Computed values

With DFT-r2SCAN, we obtain for Ca2AgAu4Zn3 in P-4m2 an energy above hull (E_hull) of 52 meV per atom, a cohesive energy of 2.99 eV atom⁻¹, a density of states at the Fermi level of 0.34 per eV per atom, an unrenormalized Sommerfeld coefficient γ0 of 8.1 mJ/(mol K²), a mass density of 9.61 g/cc and a formation energy with SOC of -0.485 eV atom⁻¹.
Calculations on Tl2Cr2SiTe6 in C2/m with r2SCAN+rVV10 yield an energy above hull (E_hull) of 56 meV per atom, a cohesive energy of 3.21 eV atom⁻¹, a density of states at the Fermi level of 0.19 per eV per atom, an unrenormalized Sommerfeld coefficient γ0 of 4.8 mJ/(mol K²), a mass density of 6.66 g/cc and a formation energy with SOC of -0.278 eV atom⁻¹.